Computed values

At the DFT-r2SCAN level, intermetallic FeIrAl2 (No. 123) shows a unit cell volume (Z = 1) of 52.36 Å³.
At the MACE-MPA-0 (machine-learned potential) level, Pb2Sn2SeTe3 (No. 47) shows a volume of the unit cell of 262.9 Å³ and a number of formula units Z of 1.
According to BEEF-vdW, antimony(III) phosphate (No. 11) has a cell volume V (12 atoms) of 179.9 Å³.
At the DFT-PBE level, Sc2SSe2 (No. 187) shows a volume of the conventional unit cell of 127.2 Å³, a number of atoms in the cell of 5 and a volume per atom of 25.43 Å³.
According to PBE+D3, rock-salt NaF (Fm-3m) has a cell volume V of 99.59 Å³ and a number of atoms in the cell of 8.
At the vdW-DF-cx level, Hf5SiN8 (No. 166) shows a unit cell volume (hexagonal axes) of 516.4 Å³ and a number of formula units Z of 3.
According to DFT-r2SCAN, intermetallic Mn2FeGa (No. 63) has a cell volume V of 211.4 Å³ and a number of formula units Z of 4.
At the r²SCAN+rVV10 level, C2H8CaO6P2 (No. 15) shows a conventional cell volume of 760.8 Å³, a number of atoms in the cell of 76 and a volume per atom of 10.01 Å³.
According to OFR2, intermetallic Ta2WMo (No. 225) has a conventional cell volume of 264.2 Å³, a number of atoms in the cell of 16 and a volume per atom of 16.51 Å³.
According to PET-OMat-S (machine-learned potential), intermetallic Fe2PtPd (No. 47) has a cell volume (4 atoms) of 52.40 Å³.
At the DFT-r2SCAN level, the hafnium titanium boride HfTiB4 (No. 191) shows a unit-cell volume of 55.20 Å³, a number of formula units Z of 1 and a volume per atom of 9.200 Å³.
According to DFT-PBEsol, LiNaBi2Te4 (P2/m) has a unit cell volume of 242.9 Å³, a number of formula units Z of 1 and a volume per atom of 30.36 Å³.
According to DFT-PBEsol, GeSi5 (P3m1) has a unit cell volume of 122.7 Å³, a number of atoms in the cell of 6 and a volume per atom of 20.45 Å³.
At the vdW-DF3-opt1 level, C24H18N6 (No. 2) shows a unit cell volume of 449.3 Å³, a number of atoms in the cell of 48 and a volume per atom of 9.360 Å³.
According to MACE-MPA-0 (machine-learned potential), KNaSbH (No. 156) has a unit cell volume (4 atoms) of 117.0 Å³.
At the DFT-PBEsol level, the titanium indium sulfide Ti3InS6 (No. 148) shows a unit cell volume (hexagonal axes) of 640.1 Å³ and a number of formula units Z of 3.